Simulation summary

[r2SCAN+rVV10 shifted to the HSE06 gap] ScTlSe2 (No. 166): calculated onset–gap separation (E_onset − E_gap) = 1.47 eV, photon energy at which the direct absorption coefficient reaches 10 μm⁻¹ = 2.93 eV, direct absorption coefficient at 589 nm = 0.059 per μm, photovoltaic efficiency limit of a 0.5 μm film from direct optical transitions = 4.5 %
[r2SCAN+U shifted to the HSE06 gap] Pd3FeO6 (No. 65): calculated onset–gap separation (E_onset − E_gap) = 0.11 eV, photon energy at which the direct absorption coefficient reaches 10 μm⁻¹ = 1.30 eV, direct absorption coefficient at 589 nm = 33 per μm, photovoltaic efficiency limit of a 0.5 μm film from direct optical transitions = 17.3 %
[r2SCAN+rVV10 shifted to the HSE06 gap] C11H10F2O2 (No. 2): calculated onset–gap separation (E_onset − E_gap) = 0.07 eV, photon energy at which the direct absorption coefficient reaches 10 μm⁻¹ = 3.37 eV, direct absorption coefficient at 589 nm = 0.00 per μm, photovoltaic efficiency limit of a 0.5 μm film from direct optical transitions = 1.9 %
[r2SCAN+U+rVV10 shifted to the HSE06 gap] MoCl4 (No. 162): calculated onset–gap separation (E_onset − E_gap) = 0.23 eV, photon energy at which the direct absorption coefficient reaches 10 μm⁻¹ = 2.71 eV, direct absorption coefficient at 589 nm = 3.2 per μm, photovoltaic efficiency limit of a 0.5 μm film from direct optical transitions = 23.3 %
[r2SCAN+rVV10 shifted to the HSE06 gap] C9H6N2OS2 (No. 2): calculated onset–gap separation (E_onset − E_gap) = 0.09 eV, photon energy at which the direct absorption coefficient reaches 10 μm⁻¹ = 2.66 eV, direct absorption coefficient at 589 nm = 0.00 per μm, photovoltaic efficiency limit of a 0.5 μm film from direct optical transitions = 9.6 %
[r2SCAN shifted to the HSE06 gap] Sc3Na2Cl8 (No. 8): calculated onset–gap separation (E_onset − E_gap) = 0.08 eV, photon energy at which the direct absorption coefficient reaches 10 μm⁻¹ = 2.17 eV, direct absorption coefficient at 589 nm = 1.5 per μm, photovoltaic efficiency limit of a 0.5 μm film from direct optical transitions = 28.3 %
[r2SCAN+rVV10 shifted to the HSE06 gap] PuAgRbS3 (No. 11): calculated onset–gap separation (E_onset − E_gap) = 0.10 eV, direct absorption coefficient at 589 nm = 13 per μm, photovoltaic efficiency limit of a 0.5 μm film from direct optical transitions = 27.5 %
[r2SCAN shifted to the HSE06 gap+SOC] Cd2PbCs2Te4 (No. 12): calculated onset–gap separation (E_onset − E_gap) = 0.24 eV, photon energy at which the direct absorption coefficient reaches 10 μm⁻¹ = 2.51 eV, direct absorption coefficient at 589 nm = 2.9 per μm, photovoltaic efficiency limit of a 0.5 μm film from direct optical transitions = 21.4 %